* Janus SnSSe (P3m1): DFT (LDA) conventional cell volume 69.33 Å³, number of atoms in the cell 3
* K3Li2RhF9 (P-3m1): DFT-r2SCAN unit cell volume 201.2 Å³, number of formula units Z 1
* D019 V3Sn (P63/mmc, no. 194): DFT-PBE cell volume V 125.0 Å³, number of formula units Z 2, volume per atom 15.63 Å³
* rhombohedral Li2TaSbO6 (R-3, no. 148): MACE-MPA-0 (machine-learned potential) volume of the conventional unit cell (hexagonal axes) 327.2 Å³, number of atoms in the cell 30
* Ta2NbNi (P4/mmm): vdW-DF3-opt1 unit cell volume 63.51 Å³, number of atoms in the cell 4
* orthorhombic intermetallic BaCu (Pnma, no. 62): DFT-r2SCAN unit-cell volume 281.3 Å³, number of atoms in the cell 8
* rhombohedral lithium dysprosium sulfide (LiDyS2) (R-3m, no. 166): DFT-PBE volume of the conventional unit cell (hexagonal axes, Z = 3) 245.2 Å³
* monoclinic thallium copper hafnium selenide (Tl2Cu2HfSe4) (C2/m, no. 12): PET-OMAD-S (machine-learned potential) conventional cell volume 400.1 Å³, number of atoms in the cell 18
* tetragonal Ca8W7TeO32 (P-4, no. 81): DFT-r2SCAN cell volume 624.0 Å³, number of formula units Z 1, volume per atom 13.00 Å³
* monoclinic sodium tin hafnium oxide (Na2SnHfO4) (Cm, no. 8): vdW-DF-cx conventional cell volume (Z = 2) 251.6 Å³
* orthorhombic Li5V3O6F2 (Pmma, no. 51): r2SCAN+U conventional cell volume 281.3 Å³, number of formula units Z 2, volume per atom 8.790 Å³
* orthorhombic molybdenum tungsten oxide (Mo2WO9) (Cmmm, no. 65): DFT-r2SCAN cell volume 357.5 Å³, number of formula units Z 2, volume per atom 14.89 Å³
* tetragonal intermetallic AgCu2 (I4/mcm, no. 140): DFT-PBEsol volume of the unit cell (Z = 4) 175.5 Å³
* hexagonal tantalum tungsten boride (TaW2B6) (P6/mmm, no. 191): MACE-MPA-0 (machine-learned potential) volume of the conventional unit cell 80.55 Å³, number of atoms in the cell 9, volume per atom 8.950 Å³
* rock salt zirconium carbide: revPBE conventional cell volume (Z = 4) 105.6 Å³
* 1T-NbSe2 (P-3m1): DFT (LDA) unit-cell volume (3 atoms) 60.25 Å³
* hexagonal Mg3Y3PtCoAl (P-6, no. 174): DFT-PBEsol unit cell volume (Z = 1) 189.9 Å³
* orthorhombic strontium magnesium phosphide (Sr2MgP2) (Cmc21, no. 36): r2SCAN+rVV10 unit cell volume 533.0 Å³, number of atoms in the cell 20, volume per atom 26.65 Å³
* hexagonal niobium nitride (NbN) (P-62m, no. 189): DFT-HSE06 unit cell volume (6 atoms) 67.46 Å³, volume per atom 11.24 Å³
* half-Heusler lithium zinc phosphide: DFT (LDA) unit-cell volume 176.6 Å³, number of atoms in the cell 12
* orthorhombic BaSrRh2Co2As4 (C222, no. 21): PET-OMat-S (machine-learned potential) unit-cell volume 405.3 Å³, number of formula units Z 2, volume per atom 20.26 Å³
* tetragonal intermetallic ThCu2Pb2 (P4/nmm, no. 129): DFT-r2SCAN unit cell volume 222.2 Å³, number of atoms in the cell 10, volume per atom 22.22 Å³
* cubic lithium fluoride (LiF) (Pm-3m, no. 221): DFT-PBEsol cell volume 16.12 Å³, number of formula units Z 1, volume per atom 8.059 Å³
* Li10Ge5IrO18 (P1): DFT-r2SCAN volume of the conventional unit cell 307.0 Å³, number of atoms in the cell 34, volume per atom 9.030 Å³
* tetragonal Tb2Hf2O5S2 (I4/mmm, no. 139): DFT-r2SCAN unit cell volume (Z = 2) 363.0 Å³
* hexagonal barium palladium copper phosphide (Ba2PdCuP2) (P-6m2, no. 187): HISS unit-cell volume (6 atoms) 143.1 Å³, volume per atom 23.85 Å³
* monoclinic Zn4TaPN6 (Cm, no. 8): DFT-PBEsol conventional cell volume 273.4 Å³, number of atoms in the cell 24, volume per atom 11.39 Å³
* rhombohedral chromium tungsten fluoride (CrWF6) (R3, no. 146): r2SCAN+U volume of the conventional unit cell (hexagonal axes, Z = 3) 324.0 Å³
* chalcopyrite CdSiAs2 (I-42d): PET-OMat-S (machine-learned potential) cell volume V 397.1 Å³, number of formula units Z 4
* La3CoSb (Pm-3m): r2SCAN+rVV10 unit cell volume (Z = 1) 143.9 Å³
* Ca4ZnO5 (I4): DFT-HSE06 unit cell volume (Z = 2) 261.2 Å³
* trigonal GeSSe (P3m1, no. 156): r2SCAN+D3(BJ) conventional cell volume 63.28 Å³, number of formula units Z 1